Formula & Space group & Method & Result \\
\hline
Nb$_{8}$N$_{5}$ & P4/mmm & PBEsol & conventional cell volume (13 atoms) 160.9 Å³ \\
Sn$_{3}$SiGe$_{2}$C$_{2}$ & Cmm2 & PBE & volume of the unit cell (16 atoms) 326.3 Å³ \\
Zr6ZnTe2 & P-62m & r2SCAN & unit cell volume (Z = 1) 196.5 Å³ \\
AuBaF$_{5}$ & P$\bar{1}$ & PBEsol & unit cell volume (Z = 1) 136.7 Å³ \\